Calculated properties

r²SCAN run on ZnPbAsSb in I2₁2₁2₁ finished: unit cell volume = 476.0 Å³, number of atoms in the cell = 16, volume per atom = 29.75 Å³
GGA-PBEsol run on W₂CoPt in Pmm2 finished: cell volume = 55.98 Å³, number of atoms in the cell = 4